Q: What does r²SCAN+rVV10 give for KCuHfS3 (Cmcm)?
A: The unit-cell volume (Z = 4) is 498.7 Å³.

Q: What does LDA give for Nb₂TaN₃ (P6̄m2, No. 187)?
A: The unit-cell volume is 62.91 Å³, the number of atoms in the cell is 6 and the volume per atom is 10.48 Å³.

Q: What does r²SCAN give for SnSrP₂Se₆ (P2₁, No. 4)?
A: The unit-cell volume is 544.2 Å³, the number of atoms in the cell is 20 and the volume per atom is 27.21 Å³.

Q: What does r²SCAN+D3 give for TaPbSe₂ (P6̄m2, No. 187)?
A: The unit-cell volume is 96.12 Å³ and the number of atoms in the cell is 4.

Q: What does PET-OMAD-S (machine-learned potential) give for AlYLuMg (F4̄3m, No. 216)?
A: The unit-cell volume is 374.1 Å³, the number of formula units Z is 4 and the volume per atom is 23.38 Å³.

Task: estimate the GGA-PBEsol result for IrNbZr₂ (Ama2, No. 40).
Answer: unit-cell volume (16 atoms) 291.7 Å³ and volume per atom 18.23 Å³

Task: estimate the r²SCAN+D3(BJ) result for Bi₂ZnO₆ (P3̄1m, No. 162).
Answer: unit-cell volume (9 atoms) 113.7 Å³

Q: What does r²SCAN give for SiGeO4 (Cmmm)?
A: The unit-cell volume is 102.3 Å³, the number of atoms in the cell is 12 and the volume per atom is 8.527 Å³.

Task: estimate the GGA-PBE result for Al₂InAs₂Sb (I4̄m2, No. 119).
Answer: unit-cell volume (12 atoms) 333.0 Å³

Task: estimate the PET-OMAD-S (machine-learned potential) result for Ga3AlPAs3 (Pmm2).
Answer: unit-cell volume 176.8 Å³ and number of atoms in the cell 8

Task: estimate the GGA-PBE result for Ti₄TaSc (F4̄3m, No. 216).
Answer: unit-cell volume 453.3 Å³ and number of atoms in the cell 24

Task: estimate the GGA-PBEsol result for AlCuAgPt (Pmmm, No. 47).
Answer: unit-cell volume 56.73 Å³, number of atoms in the cell 4 and volume per atom 14.18 Å³